Computed values

Co$_{21}$Ge$_{2}$B$_{6}$ (Fm-3m, cubic), T = 600 K
functional: DFT (r2SCAN)
median free path (heat carriers): 19 nm
median speed (heat carriers): 2.9 km/s
median lifetime (heat carriers): 5.3 ps

FeRhF6 (R-3), at 600 K
functional: r2SCAN+U
median free path (heat carriers): 15 nm
median speed (heat carriers): 3.5 km/s
median lifetime (heat carriers): 4.0 ps

ZnGaAlTe4 (I-4), at 300 K
functional: r2SCAN+rVV10
median free path (heat carriers): 100 nm
median speed (heat carriers): 1.9 km/s
median lifetime (heat carriers): 48 ps

AgZn$_{2}$AlTe$_{4}$ (I-42m, tetragonal), T = 300 K
functional: r2SCAN+rVV10
median free path (heat carriers): 150 nm
median speed (heat carriers): 1.8 km/s
median lifetime (heat carriers): 70 ps

CaZnOSe (P6$_{3}$mc, hexagonal), T = 300 K
functional: DFT (r2SCAN)
median free path (heat carriers): 23 nm
median speed (heat carriers): 2.5 km/s
median lifetime (heat carriers): 9.9 ps

CaFe$_{2}$O$_{4}$ (Cmcm, orthorhombic), T = 300 K
functional: r2SCAN+U
median free path (heat carriers): 23 nm
median speed (heat carriers): 3.8 km/s
median lifetime (heat carriers): 5.5 ps

ScGa2AlO6 (C2/c), at 600 K
functional: DFT (r2SCAN)
median free path (heat carriers): 38 nm
median speed (heat carriers): 4.0 km/s
median lifetime (heat carriers): 8.5 ps

Ca$_{2}$HfTiO$_{6}$ (P2$_{1}$/c, monoclinic), T = 600 K
functional: DFT (r2SCAN)
median free path (heat carriers): 10 nm
median speed (heat carriers): 3.2 km/s
median lifetime (heat carriers): 2.6 ps